When Nb2S3Se (P3m1) is calculated with PBE+D3(BJ), the conventional cell volume is 115.9 Å³ and the number of formula units Z is 1. We ran MACE-MPA-0 (machine-learned potential) on Ga2CuAuO4 (P-6m2) and found that its unit cell volume (8 atoms) is 96.62 Å³. We ran PET-OMat-S (machine-learned potential) on Ni6PdFe (P4/mmm) and found that its cell volume V is 91.96 Å³ and its number of atoms in the cell is 8. We ran PBEsol on Cs4Cu3AgO4 (Fmm2) and found that its cell volume (48 atoms) is 1167 Å³ and its volume per atom is 24.31 Å³. We ran PBE on Al2Ga3As3Sb2 (I-4m2) and found that its unit cell volume (20 atoms) is 523.5 Å³. We ran r2SCAN on HfCu2P2 (P-3m1) and found that its volume of the unit cell (Z = 1) is 75.98 Å³. When Ga3ZnLa (I4mm) is calculated with r2SCAN, the volume of the conventional unit cell (Z = 2) is 198.4 Å³. When Ga6Ru2CaLi3 (R3m) is calculated with PBEsol, the unit cell volume (hexagonal axes) is 596.2 Å³ and the number of formula units Z is 3. We ran BEEF-vdW on Ni3CoTaZr (R3m) and found that its unit-cell volume (hexagonal axes) is 244.0 Å³ and its number of formula units Z is 3. We ran PBEsol on Hg2MgTe3 (I-4m2) and found that its cell volume is 409.2 Å³ and its number of formula units Z is 2. When AlIn5As6 (P3m1) is calculated with HSE06, the cell volume is 330.2 Å³ and the number of atoms in the cell is 12. When ZnYNS (R-3m) is calculated with rVV10, the unit cell volume (hexagonal axes, 24 atoms) is 433.4 Å³.